trigonal ordered Si$_{1.5}$Sn$_{0.5}$C (No. 156), +1.5% equibiaxial strain in (0001)
functional: r2SCAN
strain normal to the (0001) plane: -0.452 %

rhombohedral TiWCSi (No. 160), -2.4% equibiaxial strain in (0001)
functional: r2SCAN
strain normal to the (0001) plane: 2.897 %

β-As2Te3 (R-3m), -1.6% biaxial strain in the (0001) plane
functional: r2SCAN+D3(BJ)
strain normal to the (0001) plane: 1.875 %

rhombohedral Ba$_{3}$NiO$_{4}$ (No. 167), -0.5% equibiaxial strain in (0001)
functional: PBEsol
strain normal to the (0001) plane: 0.464 %